First-principles data

* GaIn3As3Sb [Pm]: AM05 mean atomic volume 29 Å^3/atom
* Sr2CaAsN [Imma], electrons: HSE06 + spin-orbit coupling (PF/τ)_max (300 K) 2.0 ×10¹⁰ W/(m K² s), (PF/τ)_max (600 K) 7.6 ×10¹⁰ W/(m K² s), (PF/τ)_max (900 K) 17 ×10¹⁰ W/(m K² s)
* cesium strontium bismuth antimonide (Cs2Sr2BiSb) [P4mm]: r²SCAN+rVV10 square root of the per-axis mean-square displacement (MSD) of Cs at 298 K 0.210 angstrom, square root of the per-axis mean-square displacement (MSD) of Sr at 298 K 0.138 angstrom, square root of the per-axis mean-square displacement (MSD) of Bi at 298 K 0.141 angstrom, square root of the per-axis mean-square displacement (MSD) of Sb at 298 K 0.139 angstrom
* ScIr3B [P4/mbm]: r2SCAN formation energy from the elements -0.7 eV/atom
* ordered Sc5As1.5P1.5 [P-62m]: r2SCAN per-atom electron population of the occupied P(3p) states 4.0, E_F-referenced center of mass of the occupied P 3p partial DOS -3.81 eV
* Cr-Co-Rh compound CrCo2Rh9 [P4/mmm]: r2SCAN density of states at the Fermi level 0.89 per eV per atom
* ordered Ga0.25Al0.75N [Cm], missing N atom, Wyck. 2a, frac. coords. 0.44 0 0.76, most defect-favoring growth limit: r²SCAN with HSE06 band edges defect formation energy of the -3 charge state for E_F at the valence band edge 18.55 eV
* C30H28CuN8O6S2 [P-1]: r²SCAN+rVV10 copper electric field gradient (V_zz) -11.4 ×10²¹ V/m², EFG asymmetry parameter η at the Cu site 0.34, Cu quadrupolar coupling magnitude 60.7 MHz, highest pure quadrupole resonance frequency of copper 30.9 MHz, sulfur electric field gradient (V_zz) 20.5 ×10²¹ V/m², EFG asymmetry parameter η at the S site 0.07
* titanium chromium aluminum carbide (TiCr2AlC2) [P63/mmc]: AM05 DOS within ~0.4 eV of E_F 0.719 states/eV per atom, spin polarization near the Fermi level 21.20 %, max. atomic spin moment m_s 0.967 μ_B
* YBi2Cu2O4Te2 [I4/mmm]: r²SCAN+rVV10 computed E_g^SOC 0.00 eV
* Zr-Pd-Pt compound ZrPd6Pt [P4/mmm]: r2SCAN Drude plasma frequency 4.05 eV, rms electron group velocity at E_F 3.54 ×10⁵ m/s, product of resistivity and mean free path 13.2 ×10⁻¹⁶ Ω m², plasma frequency along the direction where it is lowest 3.65 eV, maximum plasma energy ħω_p 4.24 eV, resistivity–mean free path product along the best axis 12.8 ×10⁻¹⁶ Ω m²
* strontium rhodium tin oxide (Sr4RhSn11O16) [P1]: r2SCAN (remark: the magnetic order is undecided) max. atomic moment 0.59 μ_B, μ_0M 0.02 T, magnetic energy difference ΔE = E_other − E_FM (lowest-energy other order) -1 meV per magnetic atom